{"formula": "HgLa2Rh3", "sg": "No. 166", "xc": "HSE06", "unit cell volume (hexagonal axes) [Å³]": 361.8, "number of formula units Z": 3}
{"formula": "orthorhombic platinum silicide", "xc": "MS2", "unit cell volume (8 atoms) [Å³]": 118.6}
{"formula": "Cd2SeTe", "sg": "No. 115", "xc": "Stillinger-Weber (force field)", "unit cell volume [Å³]": 122.9, "number of atoms in the cell": 4, "volume per atom [Å³]": 30.73}
{"formula": "AuInO2", "sg": "No. 166", "xc": "HSE06", "unit cell volume (hexagonal axes, 12 atoms) [Å³]": 176.9, "volume per atom [Å³]": 14.74}
{"formula": "Ba3Y2Cu2PtO10", "sg": "C2/m", "xc": "r2SCAN", "unit cell volume (Z = 2) [Å³]": 517.7}
{"formula": "BaCaRh2Ge2", "sg": "P4mm", "xc": "LDA", "unit cell volume [Å³]": 134.3, "number of formula units Z": 1}
{"formula": "In3GaScAlN6", "sg": "Cm", "xc": "PET-OMAD-S (machine-learned potential)", "unit cell volume (24 atoms) [Å³]": 328.3}
{"formula": "Pd2In3", "sg": "P-3m1", "xc": "rev-vdW-DF2", "unit cell volume (Z = 1) [Å³]": 102.9}